r2SCAN+U predicts that LaMnF6 (P4/nmm) has a net magnetic moment of 0.0 μB per atom.

r2SCAN predicts that Sc2MgCoC (P4/mmm) has a net magnetic moment of 0.0 μB per atom.

TM predicts that TlCoCl3 (P63/mmc) (-2.4% biaxial strain in the (10-10) plane, other dimensions held) has a net magnetic moment of 0.5 μB per atom.

r2SCAN+rVV10 predicts that Zn9Ga4Te11 (Pm) has a net magnetic moment of 0.0 μB per atom.

r2SCAN gives Ga10Ge2O19 (Cmc21) a net magnetic moment of 0.0 μB per atom.

r2SCAN+U predicts that Ca2CrF6 (P42/mnm) has a net magnetic moment of 0.4 μB per atom.

HSE06 gives PdFeOTe (P4/nmm) (-0.5% uniaxial strain along [110]) (remark: doubtful: it relaxed to a cell whose proportions differ from the given one's by over 8%) a net magnetic moment of 1.1 μB per atom.

vdW-DF-cx gives the (100) surface of BaTiNiAs2 (I-4m2) (12.0 Å film) a net magnetic moment of 0.1 μB per atom.

HSE06 predicts that the (010) surface of Pd2Ni (Immm) (9.2 Å film) (remark: doubtful: the cells may be in different spin or electronic states, so their differences needn't come from the stated change) has a net magnetic moment of 0.6 μB per atom.

r2SCAN+rVV10 gives HgNpGeI6 (P312) a net magnetic moment of 0.0 μB per atom.

LDA gives VCdBr4 (C2/m) (spins parallel) a net magnetic moment of 0.5 μB per atom.

r2SCAN predicts that Cd3Al7B12 (P31m) has a net magnetic moment of 0.0 μB per atom.

r2SCAN+rVV10 gives AgAu2F12 (P-1) a net magnetic moment of 0.0 μB per atom.

r2SCAN predicts that FeNiPt8 (P2/m) has a net magnetic moment of 0.6 μB per atom.

r2SCAN gives BaMgZn (P-62m) a net magnetic moment of 0.0 μB per atom.

BEEF-vdW predicts that SrCuTeO6 (P-31m) has a net magnetic moment of 0.1 μB per atom.

r2SCAN+U gives FrCuFeF6 (P1) a net magnetic moment of 0.0 μB per atom.

r2SCAN predicts that zinc sulfide (Pa-3) has a net magnetic moment of 0.0 μB per atom.

r2SCAN predicts that VNi2Pd (I4/mmm) has a net magnetic moment of 0.0 μB per atom.

PBEsol predicts that MgZn2Al2Ge2 (P-3m1) has a net magnetic moment of 0.0 μB per atom.

r2SCAN predicts that Cs3Au3Bi2 (P21/m) has a net magnetic moment of 0.0 μB per atom.

OFR2 gives BaRuPb2O6 (R-3) (on the lattice of CaRuPb2O6) a net magnetic moment of 0.1 μB per atom.

r2SCAN gives MnBr2Cl (Ama2) a net magnetic moment of 1.0 μB per atom.

r2SCAN predicts that Na3MgF6 (R-3) has a net magnetic moment of 0.1 μB per atom.

r2SCAN+rVV10 predicts that NaAg4F5 (I4/m) has a net magnetic moment of 0.0 μB per atom.

r2SCAN+U predicts that CuCoV4O12 (P1) has a net magnetic moment of 0.0 μB per atom.

r2SCAN gives BaSb(PO4)2 (P-3) a net magnetic moment of 0.0 μB per atom.

TASK predicts that the (0001) surface of americium(III) chloride (P63/m) (8.2 Å film) has a net magnetic moment of 1.5 μB per atom.

r2SCAN+rVV10 predicts that Bi2CuI7 (P1) has a net magnetic moment of 0.0 μB per atom.

r2SCAN predicts that Li4Am(BO3)2 (P42/mnm) has a net magnetic moment of 0.5 μB per atom.

r2SCAN gives V6AuSn (Pm-3) a net magnetic moment of 0.0 μB per atom.

r2SCAN+rVV10 gives Na2PuZr2Te6 (C2/m) a net magnetic moment of 0.0 μB per atom.